DFT results

Zr2CdN (P63/mmc)
functional: r²SCAN
electrical resistivity of a square nanowire 8 nm wide at 300 K (r2SCAN, with any SOC correction): 34.9 μΩ·cm
τ_Drude (300 K, r2SCAN, SOC-corrected where applicable): 12.6 fs
phonon contribution to the resistivity at 77 K from Ziman's formula with the r2SCAN functional and any spin-orbit coupling (SOC) correction: 3.53 μΩ·cm
ω_p (r2SCAN + SOC correction, if any): 3.99 eV
relative increase in electron-phonon resistivity with temperature at 300 K in r²SCAN (spin-orbit correction included, if any): 0.388 % per K
resistivity anisotropy ρ_max/ρ_min (r2SCAN, with any spin-orbit correction): 1.88